Computed values

SevenNet-l3i5 (machine-learned potential) run on CuRuP in F-43m, No. 216 finished: cell volume = 160.9 Å³, number of atoms in the cell = 12
SevenNet-l3i5 (machine-learned potential) run on InKO2 in P63/mmc, No. 194 finished: volume of the conventional unit cell (8 atoms) = 121.1 Å³, volume per atom = 15.14 Å³
r2SCAN+rVV10 run on Sn2Rh in Fm-3m, No. 225 finished: volume of the unit cell = 252.6 Å³, number of atoms in the cell = 12, volume per atom = 21.05 Å³
DFT-PBE run on Na2YAuBr6 in Fm-3m finished: unit cell volume = 1410 Å³, number of atoms in the cell = 40
DFT-r2SCAN run on Al2ZnNi3 in P4/mmm, No. 123 finished: unit-cell volume (Z = 1) = 70.09 Å³, volume per atom = 11.68 Å³
r2SCAN+rVV10 run on C30H30O6S2 in C2, No. 5 finished: unit cell volume (136 atoms) = 1268 Å³
DFT-PBE run on PtRh in R-3m, No. 166 finished: unit-cell volume (hexagonal axes) = 88.94 Å³, number of atoms in the cell = 6, volume per atom = 14.82 Å³
DFT-r2SCAN run on Pd4Ba2As3Sb in P-4m2, No. 115 finished: unit cell volume = 219.7 Å³, number of formula units Z = 1, volume per atom = 21.97 Å³
PBE+U run on Al8Fe3KO17 in Cm, No. 8 finished: unit cell volume = 667.0 Å³, number of formula units Z = 2, volume per atom = 11.50 Å³
DFT (LDA) run on ZnO2 in P42/mnm finished: unit-cell volume = 60.34 Å³, number of atoms in the cell = 6
DFT-r2SCAN run on GaNi6Ta in P4/mmm, No. 123 finished: cell volume (Z = 1) = 92.30 Å³
PET-OMat-S (machine-learned potential) run on PbMg2HgTe4 in P2/m finished: unit cell volume (8 atoms) = 239.9 Å³, volume per atom = 29.98 Å³
r2SCAN+rVV10 run on NH4Al6(C3H6ON5)F20·H2O in P1, No. 1 finished: unit cell volume = 456.7 Å³, number of atoms in the cell = 49, volume per atom = 9.320 Å³
DFT-PBEsol run on HfZrO4 (HZO) in P4/nbm, No. 125 finished: unit cell volume = 131.0 Å³, number of atoms in the cell = 12
DFT-r2SCAN run on Ru2ZrSn in Fm-3m finished: unit cell volume = 266.4 Å³, number of formula units Z = 4, volume per atom = 16.65 Å³
SevenNet-0 (machine-learned potential) run on RuCo3Sc4C8 in I-42m, No. 121 finished: unit cell volume (Z = 2) = 338.5 Å³
DFT-r2SCAN run on 4H-SiC in P63mc finished: unit cell volume (8 atoms) = 82.64 Å³
PBE0 run on Mg2Zr3O8 in C2/m finished: volume of the conventional unit cell (26 atoms) = 335.6 Å³
rMS-RPBEl run on InAl3N2P2 in P3m1 finished: volume of the unit cell = 131.4 Å³, number of formula units Z = 1
DFT-r2SCAN run on Ni5PtZn2 in P-4m2 finished: cell volume V = 94.00 Å³, number of atoms in the cell = 8
PET-OMAD-S (machine-learned potential) run on Zn2Cd4S3Se3 in P3m1, No. 156 finished: conventional cell volume (12 atoms) = 293.7 Å³, volume per atom = 24.48 Å³
rVV10 run on BiPbO2Cl in Cmcm, No. 63 finished: cell volume = 405.0 Å³, number of atoms in the cell = 20, volume per atom = 20.25 Å³
DFT-r2SCAN run on Be3Ni2Co2Si3 in P-3m1, No. 164 finished: cell volume V (10 atoms) = 108.5 Å³
r2SCAN+rVV10 run on orthorhombic barium disilicide in Pnma, No. 62 finished: volume of the unit cell = 694.6 Å³, number of formula units Z = 8, volume per atom = 28.94 Å³
DFT-r2SCAN run on BiSbTe4 in C2/m, No. 12 finished: unit-cell volume = 396.5 Å³, number of atoms in the cell = 12
EAM (force field) run on Pt2NiCu9 in P-3m1 finished: unit cell volume (Z = 1) = 139.7 Å³
DFT-r2SCAN run on Sc5SbAs4 in I4/m, No. 87 finished: unit cell volume = 429.8 Å³, number of formula units Z = 2
DFT-PBE run on half-Heusler SnAuMg in F-43m, No. 216 finished: unit cell volume (12 atoms) = 275.9 Å³
DFT-r2SCAN run on AlSi2P5 in P21, No. 4 finished: conventional cell volume = 270.6 Å³, number of atoms in the cell = 16, volume per atom = 16.91 Å³
r2SCAN+rVV10 run on Nb3Cs2Cl9 in C2/m, No. 12 finished: unit cell volume (Z = 4) = 1554 Å³
DFT-PBEsol run on La12AlSn3 in P4/mmm finished: unit-cell volume (16 atoms) = 480.4 Å³
r2SCAN+rVV10 run on In7BiSe20 in Cm, No. 8 finished: cell volume V (Z = 2) = 1575 Å³